formula	symmetry	method	result
trigonal InAl3S6	P3_1	r2SCAN	unit cell volume 684.9 Å³; number of atoms in the cell 30; volume per atom 22.83 Å³
orthorhombic Fe2MnAl	Amm2	r2SCAN	unit cell volume (16 atoms) 201.8 Å³